First-principles data

formula & space group & theory & result \\
\hline
Ag$_{4}$Zn$_{2}$Ga & Cmmm & r²SCAN & shear elastic modulus 28.4 GPa; elastic modulus (E) 77.3 GPa; Poisson's coefficient ν 0.36; D$_{calc}$ 8.80 g/cm3; K 91.0 GPa; universal anisotropy 1.4 \\
Ca$_{4}$Hf$_{4}$O$_{11}$ & Pm & r²SCAN & shear elastic modulus 90 GPa; elastic modulus (E) 225 GPa \\